Computed values

With r2SCAN shifted to the HSE06 gap, we obtain for Rb₂TcCl₂F₄ in No. 12 a direct absorption edge (α = 1 μm⁻¹) of 4.25 eV, a calculated absorption edge offset above Eg of 0.36 eV, a direct absorption edge (α = 10 μm⁻¹) of 5.73 eV, an α_direct at λ = 589 nm of 0.00 per μm and an ideal solar cell efficiency for a 0.5 μm thick absorber with direct absorption only of 0.0 %.